Calculated properties

Calculations on orthorhombic Zr₂ReTc₃ [Cmcm, orthorhombic] with r²SCAN yield a superconducting gap variation over the Fermi surface (r2SCAN) of 25 %, a clean-limit coherence length (r2SCAN) of 20 nm, an intrinsic London penetration depth calculated with r²SCAN of 72 nm, a r2SCAN product λ⟨ω²⟩ of EPC constant and mean square phonon frequency of 299 meV² and an ω_log (r2SCAN) of 15.0 meV.